First-principles data

At the PBEsol level, Ca2MgO6W (No. 225) shows a unit-cell volume of 470.9 Å³ and a number of formula units Z of 4. According to r2SCAN+U+rVV10, Ag2Cl9NiRb3 (No. 164) has a unit-cell volume of 370.8 Å³ and a number of atoms in the cell of 15. According to r²SCAN, Sr2PtGa (Amm2) has a unit-cell volume of 231.9 Å³ and a number of atoms in the cell of 8. According to PBEsol, Mg4Ti5 (No. 139) has a unit-cell volume (Z = 2) of 333.6 Å³.